Computed values

With r²SCAN+U, we obtain for VOF (#4) (at a temperature of 300 K) a wavenumber below which modes carry 50% of the heat in a polycrystal with 100 nm grains of 121 1/cm and a wavenumber below which modes carry 90% of the heat in a polycrystal with 100 nm grains of 241 1/cm.
Calculations on (NH₄)₂Mn(H₂P₂O₇)₂·2H₂O (#2) with r²SCAN+U+rVV10 shifted to the HSE06 gap yield a long-wavelength index of refraction of 1.54, an electronic part of the relative permittivity (ε_el) of 2.36, a refractive index at 589 nm of 1.55, a Δn(λ → ∞) of 0.046, a 589 nm birefringence of 0.047 and an Abbe value of 81.
Calculations on free holes in LaAuSb (#194) with r²SCAN + spin-orbit coupling (remark: The undoped crystal's own electrons and holes change the coefficient by 10 μV/K or more up to 10²⁰ per cm³ at 300 K, up to 10²⁰ at 600 K and up to 10²⁰ at 900 K, and the second set's often at heavier doping and lower temperature too. Those values, of which some even have their sign reversed, hang on the overlap, and on giving electrons and holes the same relaxation time. r2SCAN can close a real gap) yield a maximum power factor per unit relaxation time (PF/τ) at 600 K of 4.8 ×10¹⁰ W/(m K² s).
With HSE06, we obtain for CsTi₃F₉ (#12) a calculated band gap in one spin channel of 9.02 eV.
Calculations on LiRu₂Cu (#164) with a learned potential, on slabs that it relaxed and DFT didn't yield a mean surface energy γ of the equilibrium morphology (slabs relaxed by ML force field, not by DFT) of 1.39 J m-2, a relative area of the predominant {hkl} family on the equilibrium crystal shape (ECS), from MLIP-optimized slabs without DFT reoptimization of 55 %, a flatness of the equilibrium crystal shape from slabs relaxed with a machine-learning potential rather than DFT of 2.42, an equilibrium crystal shape (ECS) elongation from MLFF-relaxed slabs without DFT relaxation of 1 and a sphericity Ψ of the Wulff construction from slabs optimized with a machine-learned interatomic potential and not with DFT of 0.78.
Calculations on Tl₂CaP₂O₆ (#166) with r²SCAN shifted to the HSE06 gap + spin-orbit coupling yield a lowest photon energy with direct absorption coefficient α_dir ≥ 1 μm⁻¹ of 4.71 eV, a calculated optical absorption onset relative to E_g of 0.28 eV, a lowest photon energy with direct absorption coefficient α_dir ≥ 10 μm⁻¹ of 5.05 eV, a direct absorption coefficient at 589 nm of 0.00 per μm and a theoretical maximum power conversion efficiency of a 0.5 μm thick solar cell from direct absorption of 0.0 %.
With r²SCAN+SOC, we obtain for ZnCd5S4Te2 (P1) an atomic volume of 27.2 Å³ per atom.
Calculations on WFe₂Ni₂ (#12) with r2SCAN yield a magnetization M of 1.05 μ_B/atom.
With HSE06, we obtain for Sn on In's site in Ag2InGaO4 (P-3m1) an E(+/0) - E_VBM of 1.70 eV and a donor ionization energy (+/0) of 0.05 eV.
Calculations on CsCrCl₃ (#15) with r²SCAN+U+rVV10 yield a largest phonon frequency in the Brillouin zone of 328 1/cm, a maximum longitudinal phonon frequency at the Gamma point of 328 1/cm, an arithmetic mean of the phonon frequencies of 143 1/cm, a Debye temp. (from avg. phonon frequency) of 275 K, a width of the largest phonon bandgap of 21 1/cm and a ZPVE of 26.7 meV per atom.
With r2SCAN, we obtain for AuZnAl (#70) a shear modulus of 17.6 GPa, a Young's modulus E of 50.1 GPa, a negative ratio of transverse to axial strain of 0.42, a crystallographic density D_x of 8.83 g cm⁻³, a bulk modulus of elasticity of 105 GPa and an A^U of 0.59.
Calculations on free holes in BaSiTe₃ (#2) with HSE06 + spin-orbit coupling yield a maximum power factor per unit relaxation time (PF/τ) at 300 K of 9.1 ×10¹⁰ W/(m K² s), a maximum power factor per unit relaxation time (PF/τ) at 600 K of 20 ×10¹⁰ W/(m K² s) and a maximum power factor per unit relaxation time (PF/τ) at 900 K of 26 ×10¹⁰ W/(m K² s).